Calculations on Hf3Mn2S8 in C2/m (absolute temperature 300 K) with r²SCAN yield a median phonon mean free path for heat conduction of 70 nm, a median group speed of heat-conducting phonon modes of 2.3 km/s and a median lifetime of the phonons responsible for heat conduction of 24 ps. With r²SCAN, we obtain for Er3GaNiS7 in P63 (absolute temperature 600 K) a median phonon mean free path for heat conduction of 17 nm, a median group speed of heat-conducting phonon modes of 2.2 km/s and a median lifetime of the phonons responsible for heat conduction of 6.6 ps. With r2SCAN+rVV10, we obtain for BaCa2PSb in P4mm (absolute temperature 600 K) a median phonon mean free path for heat conduction of 8.3 nm, a median group speed of heat-conducting phonon modes of 1.9 km/s and a median lifetime of the phonons responsible for heat conduction of 4.4 ps. With r2SCAN+rVV10, we obtain for Ga4MnSe8Zn in C2 (absolute temperature 600 K) a median phonon mean free path for heat conduction of 44 nm, a median group speed of heat-conducting phonon modes of 2.1 km/s and a median lifetime of the phonons responsible for heat conduction of 21 ps.